Simulation summary

Formula  Space group  Theory  Fermi-level DOS including spin-orbit effects [per eV per atom]
SrLaAu2  Fm-3m  r2SCAN  0.81
TaV2W3Mo6  Cmmm  r2SCAN  0.41
Sc5Co2Sb  I4/mcm  r2SCAN  0.70
Y6BiAs2Te3  C2/m  r²SCAN+rVV10  0.33